| Compound | Symmetry | System | experimental value | Method | Remark | Result |
|---|---|---|---|---|---|---|
| Pd7ZnP2 | #139 | - | - | r²SCAN | - | energy above hull 28 meV/atom; cohesive energy 4.19 eV/atom; states at Fermi level 0.36 per eV per atom; unenhanced Sommerfeld coefficient 8.5 mJ/(mol K²); density 9.72 g/cm³ |
| TaCo3 | Fmmm | - | - | PBEsol+DMFT | - | electronic heat capacity coefficient γ 31.812 mJ/(mol K²) |
| Ni2AuZn | #139 | - | - | PBEsol+DMFT | - | electronic heat capacity coefficient γ 11.900 mJ/(mol K²) |
| Ca2Pt2Sn3 | #12 | - | - | r²SCAN | - | energy above hull 104 meV/atom; cohesive energy 4.38 eV/atom; states at Fermi level 0.40 per eV per atom; unenhanced Sommerfeld coefficient 6.65 mJ/(mol K²); density 8.51 g/cm³; formation energy with spin-orbit coupling -0.745 eV/atom |
| Pb2(SO4)F2 | C2/c | - | - | r²SCAN | - | isochoric heat capacity (50 K) 62.1 J/(mol K); isochoric heat capacity (100 K) 109.8 J/(mol K); isochoric heat capacity (200 K) 151.2 J/(mol K); isochoric heat capacity (298 K) 172.8 J/(mol K); isochoric heat capacity (600 K) 204.3 J/(mol K); isochoric heat capacity (1000 K) 216.0 J/(mol K) |
| Ca3Ni6RuB2 | #166 | - | - | r²SCAN | - | energy above hull 42 meV/atom; cohesive energy 4.66 eV/atom; states at Fermi level 0.73 per eV per atom; unenhanced Sommerfeld coefficient 20.6 mJ/(mol K²); density 6.11 g/cm³ |
| thallium(I) trithiocarbonate (Tl2CS3) | #15 | - | - | a learned potential, harmonic, on a structure that the potential relaxed and DFT didn't | - | ratio of the lowest phonon gap's upper edge to its lower (1 if there is no gap) by a learned potential 1.11; zero-point energy by a learned potential 45.4 meV per atom; vibrational entropy at 298 K by a learned potential 235.2 J/(mol K) |
| Zr6C5 | #12 | element: C | - | r2SCAN, harmonic | - | ratio of the lowest phonon gap's upper edge to its lower (1 if there is no gap) by r2SCAN 1.45; zero-point energy by r2SCAN 65.3 meV per atom; vibrational entropy at 298 K by r2SCAN 200 J/(mol K); mean frequency of C's vibrations by r2SCAN 520 cm⁻¹; mean force constant of C by r2SCAN 195 N/m; root-mean-square displacement of C along one axis at 0 K by r2SCAN 0.0531 Å |
| B19 TiAu | - | (100) slab, d_slab = 18.4 Å | - | PBEsol+DMFT | - | electronic heat capacity coefficient γ 13.852 mJ/(mol K²) |
| Al2Te2Se | #44 | - | - | r2SCAN+rVV10, quasi-harmonic to first order, at constant pressure, with the electrons' part, if any | - | heat capacity at constant pressure at 300 K by r2SCAN 115.0 J/(mol K) |
| Y8BiSb3Te4 | R-3m | - | - | r2SCAN+rVV10 | - | energy above hull 3 meV/atom; cohesive energy 4.97 eV/atom; states at Fermi level 0.38 per eV per atom; unenhanced Sommerfeld coefficient 14.4 mJ/(mol K²); density 6.33 g/cm³; formation energy with spin-orbit coupling -1.479 eV/atom |
| Sr3Au2Zn | #62 | - | - | r²SCAN | - | energy above hull 4 meV/atom; cohesive energy 2.90 eV/atom; states at Fermi level 0.56 per eV per atom; unenhanced Sommerfeld coefficient 7.92 mJ/(mol K²); density 6.58 g/cm³; formation energy with spin-orbit coupling -0.627 eV/atom |
| Hf2IrAl3 | #194 | - | - | r²SCAN | - | energy above hull 0.0 meV/atom; cohesive energy 5.89 eV/atom; states at Fermi level 0.54 per eV per atom; unenhanced Sommerfeld coefficient 7.68 mJ/(mol K²); density 10.5 g/cm³; formation energy with spin-orbit coupling -0.793 eV/atom |
| TiPd2 | I4/mmm | - | - | PBEsol+DMFT | - | electronic heat capacity coefficient γ 5.199 mJ/(mol K²) |
| ordered Hf0.5Zr0.5VS4 | #12 | nanosheet, layer number N = 1 | - | PBEsol+DMFT | - | electronic heat capacity coefficient γ 27.084 mJ/(mol K²) |
| barium magnesium tungstate (Ba2MgWO6) | #225 | - | - | a learned potential, harmonic, at constant volume, on a structure that the potential relaxed and DFT didn't | - | harmonic heat capacity at 298 K by a learned potential 197 J/(mol K) |
| Mg2Ag6Sn | #12 | - | - | r²SCAN | - | energy above hull 18 meV/atom; cohesive energy 2.75 eV/atom; states at Fermi level 0.25 per eV per atom; unenhanced Sommerfeld coefficient 5.31 mJ/(mol K²); density 8.25 g/cm³; formation energy with spin-orbit coupling -0.098 eV/atom |
| melt-quenched amorphous B12Co77Fe11 | - | - | - | r²SCAN | a learned potential made the glass | vibrational entropy at 300 K 3.25 k_B per atom; zero-point energy 43.5 meV/atom |
| Cr2VO5 | #141 | - | - | r2SCAN+U | - | vibrational entropy (50 K) 4.8 J/(mol K); vibrational entropy (100 K) 24.0 J/(mol K); vibrational entropy (200 K) 77.6 J/(mol K); vibrational entropy (298 K) 128.0 J/(mol K); vibrational entropy (600 K) 244.0 J/(mol K); vibrational entropy (1000 K) 340.0 J/(mol K) |
| AgCuO2 | #12 | - | - | PBEsol+DMFT | - | electronic heat capacity coefficient γ 8.700 mJ/(mol K²) |
| vanadium ditelluride (VTe2) | #160 | - | - | r2SCAN+rVV10 | - | energy above hull 136 meV/atom; cohesive energy 3.72 eV/atom; states at Fermi level 0.11 per eV per atom; unenhanced Sommerfeld coefficient 0.75 mJ/(mol K²); density 6.49 g/cm³; formation energy with spin-orbit coupling -0.405 eV/atom |
| molybdenum tribromide (MoBr3) | #193 | - | MoBr3 (phase not stated): heat capacity = 105.4 J/(mol K) (298 K) | r2SCAN+U+rVV10 | - | isochoric heat capacity (50 K) 42.0 J/(mol K); isochoric heat capacity (100 K) 72.0 J/(mol K); isochoric heat capacity (200 K) 90.8 J/(mol K); isochoric heat capacity (298 K) 95.6 J/(mol K); isochoric heat capacity (600 K) 98.8 J/(mol K); isochoric heat capacity (1000 K) 99.2 J/(mol K) |
| RhZn3Ga | #198 | - | - | r²SCAN | - | energy above hull 37 meV/atom; cohesive energy 2.86 eV/atom; states at Fermi level 0.21 per eV per atom; unenhanced Sommerfeld coefficient 2.50 mJ/(mol K²); density 8.60 g/cm³ |
| W2VS4Te2 | #156 | - | - | PBEsol+DMFT | - | electronic heat capacity coefficient γ 35.325 mJ/(mol K²) |